Sc8TeO3 (space group I4mm, tetragonal) by MACE-MPA-0 (machine-learned potential) → unit cell volume 474.0 Å³, number of atoms in the cell 24
RuPd5 (space group P-62m, hexagonal) by N12 → conventional cell volume (Z = 1) 87.46 Å³, volume per atom 14.58 Å³
TiPdNiGa (space group F-43m, cubic) by MACE-MPA-0 (machine-learned potential) → volume of the conventional unit cell 225.3 Å³, number of atoms in the cell 16
HoCo2Si2 (space group I4/mmm, tetragonal) by r²SCAN → cell volume 142.5 Å³, number of formula units Z 2
zinc-blende CdSe (space group F-43m) by vdW-DF-cx → volume of the conventional unit cell (Z = 4) 230.4 Å³
Sr2BiNbO6 (space group Pmm2, orthorhombic) by PBE → volume of the unit cell (Z = 1) 174.8 Å³, volume per atom 17.48 Å³
CsAsTeO6 (space group P312, trigonal) by r²SCAN → unit-cell volume (Z = 1) 150.8 Å³
BaAlCuAs2 (space group I-4m2, tetragonal) by PBEsol → cell volume V 213.3 Å³, number of formula units Z 2
Ta2CrIr (space group P4/mmm) by HSE06 → unit-cell volume 60.93 Å³, number of formula units Z 1
Fe4IrMnSi2 (space group P-4m2) by PBEsol → cell volume V (8 atoms) 89.90 Å³
AlGaO3 (space group Cm, monoclinic) by PBEsol → unit cell volume 276.2 Å³, number of formula units Z 4, volume per atom 13.81 Å³
Rh (space group Fm-3m) by PBEsol → unit cell volume 54.53 Å³, number of atoms in the cell 4
CsLi2I3 (space group Immm, orthorhombic) by MACE-MPA-0 (machine-learned potential) → unit cell volume 460.2 Å³, number of atoms in the cell 12
Hg3ZnS2Te2 (space group P3m1, trigonal) by PBEsol (remark: doubtful) → cell volume V 226.0 Å³, number of formula units Z 1
NiPt3Si4 (space group Pm, monoclinic) by r²SCAN → unit cell volume (8 atoms) 114.4 Å³
CdGaAsSe (space group R3m, rhombohedral) by HSE06 → cell volume V (hexagonal axes) 308.1 Å³, number of formula units Z 3